DFT results

Calculations on PdInTiTe$_{3}$ (space group P2$_{1}$/m, monoclinic) with r²SCAN+rVV10 yield a convex hull distance ΔE$_{hull}$ of 104 meV/atom, an E$_{coh}$ per atom of 3.81 eV/atom, a density of states at the Fermi level of 0.41 per eV per atom, a γ$_{band}$ of 5.76 mJ/(mol K²), a density of 7.04 g/cm^3 and a formation enthalpy with spin-orbit coupling of -0.549 eV/atom. With r²SCAN, we obtain for Ba$_{2}$Au$_{5}$Si$_{2}$ (space group P4/mmm, tetragonal) a convex hull distance ΔE$_{hull}$ of 67 meV/atom, an E$_{coh}$ per atom of 3.95 eV/atom, a density of states at the Fermi level of 0.31 per eV per atom, a γ$_{band}$ of 6.57 mJ/(mol K²), a density of 9.16 g/cm^3 and a formation enthalpy with spin-orbit coupling of -0.560 eV/atom. Calculations on BiCu2O3 (space group P21/c) with r²SCAN yield a convex hull distance ΔE$_{hull}$ of 104 meV/atom, an E$_{coh}$ per atom of 3.93 eV/atom, a density of states at the Fermi level of 0.23 per eV per atom, a γ$_{band}$ of 3.24 mJ/(mol K²), a density of 7.80 g/cm^3 and a formation enthalpy with spin-orbit coupling of -0.755 eV/atom. Calculations on amorphous Ni55Hf25Zr20 with r²SCAN (remark: a learned potential made the glass) yield a vibrational entropy at 300 K of 4.40 k_B per atom and a vibrational zero-point energy of 27.8 meV/atom. With r²SCAN+U, we obtain for CaFe2O4 (space group Pnma) a phonon entropy at 50 K of 3.5 J/(mol K), a phonon entropy at 100 K of 21.0 J/(mol K), a phonon entropy at 200 K of 74.9 J/(mol K), a phonon entropy at 298 K of 123.9 J/(mol K), a phonon entropy at 600 K of 231.0 J/(mol K) and a phonon entropy at 1000 K of 316.4 J/(mol K). Experiment gives it a standard entropy of 34.74 cal/(mol K) (298 K). With r²SCAN, we obtain for La$_{2}$Ir$_{4}$AlSi$_{3}$ (space group P$\bar{4}$m2, tetragonal) a convex hull distance ΔE$_{hull}$ of 16 meV/atom, an E$_{coh}$ per atom of 6.48 eV/atom, a density of states at the Fermi level of 0.62 per eV per atom, a γ$_{band}$ of 14.5 mJ/(mol K²), a density of 10.79 g/cm^3 and a formation enthalpy with spin-orbit coupling of -1.081 eV/atom. With r²SCAN, we obtain for NiPd$_{6}$Au$_{2}$ (space group C2/m, monoclinic) a convex hull distance ΔE$_{hull}$ of 21 meV/atom, an E$_{coh}$ per atom of 4.05 eV/atom, a density of states at the Fermi level of 0.70 per eV per atom, a γ$_{band}$ of 14.94 mJ/(mol K²), a density of 13.26 g/cm^3 and a formation enthalpy with spin-orbit coupling of -0.043 eV/atom. Calculations on YAg$_{6}$Al$_{2}$ (space group P4/mmm, tetragonal) with r²SCAN yield a convex hull distance ΔE$_{hull}$ of 58 meV/atom, an E$_{coh}$ per atom of 3.34 eV/atom, a density of states at the Fermi level of 0.43 per eV per atom, a γ$_{band}$ of 9.09 mJ/(mol K²) and a density of 7.77 g/cm^3. With r²SCAN, we obtain for Mg$_{2}$Ag$_{6}$Zn$_{3}$ (space group C2/m, monoclinic) a convex hull distance ΔE$_{hull}$ of 57 meV/atom, an E$_{coh}$ per atom of 2.33 eV/atom, a density of states at the Fermi level of 0.28 per eV per atom, a γ$_{band}$ of 7.2 mJ/(mol K²) and a density of 7.96 g/cm^3. Calculations on chalcopyrite CdGeP2 (space group I-42d) with r²SCAN yield a coefficient of linear expansion at room temperature averaged over the three principal axes of 5.449 ppm/K, a Grüneisen parameter at room temperature of 0.739, a constant-pressure heat capacity (Cp) at room temperature of 89.24 J/(mol K) and a third-law entropy at 298.15 K of 119.52 J/(mol K). When CdGeP2 (I-42d) is measured, the linear thermal expansion coefficient is 3.2 10⁻⁶/K (300 K) and the standard entropy is 135.6 J/(mol K). Calculations on GaAl$_{2}$ (space group Pnma, orthorhombic) with r²SCAN yield a convex hull distance ΔE$_{hull}$ of 66 meV/atom, an E$_{coh}$ per atom of 3.27 eV/atom, a density of states at the Fermi level of 0.40 per eV per atom, a γ$_{band}$ of 2.82 mJ/(mol K²) and a density of 4.21 g/cm^3. Calculations on YRhC (space group P4$_{2}$/mmc, tetragonal) with PBEsol+DMFT yield an electronic specific heat coefficient of 3.651 mJ/(mol K²). With PBEsol+DMFT, we obtain for YTiRu$_{2}$ (space group P4/mmm, tetragonal) an electronic specific heat coefficient of 4.384 mJ/(mol K²). Calculations on amorphous Hf65Zr35 oxide with r²SCAN+rVV10 (remark: a learned potential made the glass) yield a vibrational entropy at 300 K of 2.39 k_B per atom and a vibrational zero-point energy of 67.6 meV/atom. Calculations on B2 NiSi (space group Pm-3m) with r²SCAN yield a molar heat capacity at constant volume at 50 K of 10.8 J/(mol K), a molar heat capacity at constant volume at 100 K of 26.0 J/(mol K), a molar heat capacity at constant volume at 200 K of 40.6 J/(mol K), a molar heat capacity at constant volume at 298 K of 45.2 J/(mol K), a molar heat capacity at constant volume at 600 K of 48.6 J/(mol K) and a molar heat capacity at constant volume at 1000 K of 49.4 J/(mol K). Experimentally, NiSi (Pnma) has a heat capacity of 10.9 cal/(mol K) (293 K). Calculations on Hf$_{2}$TiRh$_{4}$As$_{4}$ (space group Pm, monoclinic) with r²SCAN yield a convex hull distance ΔE$_{hull}$ of 87 meV/atom, an E$_{coh}$ per atom of 5.48 eV/atom, a density of states at the Fermi level of 0.70 per eV per atom, a γ$_{band}$ of 18.1 mJ/(mol K²), a density of 10.03 g/cm^3 and a formation enthalpy with spin-orbit coupling of -0.873 eV/atom. Calculations on LaPdAuGe2 (space group P4/nmm) with r²SCAN yield a convex hull distance ΔE$_{hull}$ of 0.0 meV/atom, an E$_{coh}$ per atom of 4.63 eV/atom, a density of states at the Fermi level of 0.36 per eV per atom, a γ$_{band}$ of 4.30 mJ/(mol K²), a density of 9.69 g/cm^3 and a formation enthalpy with spin-orbit coupling of -0.797 eV/atom. With r²SCAN, we obtain for Rh$_{2}$PtGe (space group Cmcm, orthorhombic) a convex hull distance ΔE$_{hull}$ of 98 meV/atom, an E$_{coh}$ per atom of 5.39 eV/atom, a density of states at the Fermi level of 0.80 per eV per atom, a γ$_{band}$ of 7.52 mJ/(mol K²), a density of 13.65 g/cm^3 and a formation enthalpy with spin-orbit coupling of -0.275 eV/atom. Calculations on PtCuSb$_{2}$ (space group P$\bar{3}$m1, trigonal) with PET-OMAD-S (machine-learned potential) yield a third-law entropy at 298.15 K of 169.52 J/(mol K). With a learned potential, harmonic, at constant volume, on a structure that the potential relaxed and DFT didn't, we obtain for BeZr$_{6}$I$_{12}$ (space group R$\bar{3}$, rhombohedral) (element: Be) a constant-volume heat capacity C$_{V}$ at 298 K (MLIP, harmonic approximation) of 446 J/(mol K). Calculations on Hf$_{3}$Rh$_{2}$NiGa$_{3}$ (10$\bar{1}$0) (space group P$\bar{6}$2m, hexagonal) (6.1 Å thick film) with PBEsol+DMFT yield an electronic specific heat coefficient of 25.461 mJ/(mol K²). Calculations on fct CoPt with PBEsol+DMFT yield an electronic specific heat coefficient of 45.40 mJ/(mol K²). With r²SCAN, we obtain for CoVS$_{2}$ (space group Pnma, orthorhombic) a convex hull distance ΔE$_{hull}$ of 172 meV/atom, an E$_{coh}$ per atom of 4.59 eV/atom, a density of states at the Fermi level of 0.38 per eV per atom, a γ$_{band}$ of 3.64 mJ/(mol K²) and a density of 4.70 g/cm^3. With PBEsol+DMFT, we obtain for Y$_{3}$Ru$_{2}$Ga (space group P4/mmm, tetragonal) an electronic specific heat coefficient of 8.034 mJ/(mol K²).